{"compound": "HfSe2Te2W", "space_group": "P3m1", "method": "rVV10", "minimum optical phonon frequency ω_min at the Γ point (imaginary modes negative) [cm^-1]": 17.00}
{"compound": "RbCsPtF6", "space_group": "P312", "method": "SevenNet-0 (machine-learned potential)", "minimum optical phonon frequency ω_min at the Γ point (imaginary modes negative) [cm^-1]": -32.10}
{"compound": "YOsH6", "space_group": "R-3m", "method": "DFT (PBEsol)", "minimum optical phonon frequency ω_min at the Γ point (imaginary modes negative) [cm^-1]": -570.0}
{"compound": "BiCsNa2", "space_group": "Pmmn", "system": "[010] axis strained by -1.5%, remaining dimensions unchanged", "method": "MACE-MPA-0 (machine-learned potential)", "minimum optical phonon frequency ω_min at the Γ point (imaginary modes negative) [cm^-1]": 38.09}
{"compound": "BeO", "space_group": "P42/mnm", "expt.": "BeO (P63mc): electronic permittivity = 2.9 (from n squared), refractive index = 1.724 (at 589 nm); BeO (bromellite, P63mc): size of the birefringence = 0.015 (at 589 nm)", "method": "r2SCAN+D3(BJ)-ATM", "minimum optical phonon frequency ω_min at the Γ point (imaginary modes negative) [cm^-1]": 187.0, "ε_∞ (isotropic average)": 2.877, "zero-frequency electronic refractive index (directional average)": 1.696, "double refraction (n_e − n_o)": -0.014}
{"compound": "GaInNSb", "space_group": "P2_1/m", "method": "DFT (PBEsol)", "minimum optical phonon frequency ω_min at the Γ point (imaginary modes negative) [cm^-1]": -297.9}
{"compound": "CaV2O6", "space_group": "C2/m", "system": "+1% uniaxial strain along [001], other dimensions held", "method": "DFT (r2SCAN)", "minimum optical phonon frequency ω_min at the Γ point (imaginary modes negative) [cm^-1]": 111.9, "ε_∞ (isotropic average)": 3.726, "zero-frequency electronic refractive index (directional average)": 1.930}
{"compound": "Sc2ZnZr3", "space_group": "P4/mmm", "method": "BEEF-vdW", "minimum optical phonon frequency ω_min at the Γ point (imaginary modes negative) [cm^-1]": 67.24}
{"compound": "CdSe4Zn3", "space_group": "R3m", "system": "ε_biax = -2.4% in the (11-20) plane", "method": "hybrid DFT (HSE06)", "minimum optical phonon frequency ω_min at the Γ point (imaginary modes negative) [cm^-1]": 32.95}
{"compound": "CsIBr6", "space_group": "R-3m", "method": "SevenNet-l3i5 (machine-learned potential)", "minimum optical phonon frequency ω_min at the Γ point (imaginary modes negative) [cm^-1]": 17.90}
{"compound": "CsNbSe4Tl2", "space_group": "I-42m", "system": "at the lattice parameters of RbTl2NbSe4", "method": "DFT (PBEsol)", "minimum optical phonon frequency ω_min at the Γ point (imaginary modes negative) [cm^-1]": 22.42, "ε_∞ (isotropic average)": 7.246, "zero-frequency electronic refractive index (directional average)": 2.692, "double refraction (n_e − n_o)": -0.456}
{"compound": "NiGe", "space_group": "P4/nmm", "system": "-4.5% biaxial strain in the (110) plane", "method": "rVV10", "minimum optical phonon frequency ω_min at the Γ point (imaginary modes negative) [cm^-1]": 91.73}
{"compound": "Mg4PbSe3Te2", "space_group": "Cm", "method": "hybrid DFT (HSE06)", "minimum optical phonon frequency ω_min at the Γ point (imaginary modes negative) [cm^-1]": 31.56}
{"compound": "Hf3WC4", "space_group": "C2/m", "method": "DFT (PBEsol)", "minimum optical phonon frequency ω_min at the Γ point (imaginary modes negative) [cm^-1]": 109.4}
{"compound": "VHf2S3Se3", "space_group": "P3m1", "method": "r2SCAN+rVV10", "minimum optical phonon frequency ω_min at the Γ point (imaginary modes negative) [cm^-1]": -62.58}
{"compound": "Pt3RuSi4Sr2", "space_group": "P-4m2", "method": "PET-OMat-S (machine-learned potential)", "minimum optical phonon frequency ω_min at the Γ point (imaginary modes negative) [cm^-1]": 66.54}
{"compound": "GeHf2", "space_group": "I4/mcm", "system": "ε_biax = -3% in the (001) plane", "method": "DFT (PBEsol)", "minimum optical phonon frequency ω_min at the Γ point (imaginary modes negative) [cm^-1]": 93.85}
{"compound": "Ga3Mg2Ru", "space_group": "R-3m", "system": "-3% (0001) biaxial strain, out-of-plane dimension fixed", "method": "SevenNet-l3i5 (machine-learned potential)", "minimum optical phonon frequency ω_min at the Γ point (imaginary modes negative) [cm^-1]": 40.51}
{"compound": "AlGa5P4Sb2", "space_group": "Pmm2", "system": "+1.5% (001) biaxial strain, out-of-plane dimension fixed", "method": "MACE-MPA-0 (machine-learned potential)", "minimum optical phonon frequency ω_min at the Γ point (imaginary modes negative) [cm^-1]": 52.89}
{"compound": "Cu2HgSnTe4", "space_group": "I-42m", "system": "ε_biax = +1.5% in the (001) plane", "method": "DFT (r2SCAN)", "minimum optical phonon frequency ω_min at the Γ point (imaginary modes negative) [cm^-1]": 36.43}
{"compound": "SnGe3STe3", "space_group": "Pm", "method": "optB88-vdW", "minimum optical phonon frequency ω_min at the Γ point (imaginary modes negative) [cm^-1]": 50.93}
{"compound": "B2Ru2Y", "space_group": "I4/mmm", "method": "SevenNet-l3i5 (machine-learned potential)", "minimum optical phonon frequency ω_min at the Γ point (imaginary modes negative) [cm^-1]": 88.98}
{"compound": "Co2NiPt", "space_group": "I4/mmm", "system": "ε_biax = -1% in the (100) plane", "method": "DFT (PBEsol)", "minimum optical phonon frequency ω_min at the Γ point (imaginary modes negative) [cm^-1]": 167.1}
{"compound": "Ca2O10SiSnTi2", "space_group": "C2", "system": "+2.25% (010) biaxial strain, out-of-plane dimension fixed", "method": "DFT (r2SCAN)", "minimum optical phonon frequency ω_min at the Γ point (imaginary modes negative) [cm^-1]": -215.1}